Computed values

crystal; space group; theory; result
tetragonal Sc4AuIn3; P4/mmm; HSEsol; unit cell volume (8 atoms) 166.5 Å³
rhombohedral W2GaC; R3m; r2SCAN meta-GGA; "unit cell volume (hexagonal axes) 157.0 Å³; number of formula units Z 3; volume per atom 13.08 Å³"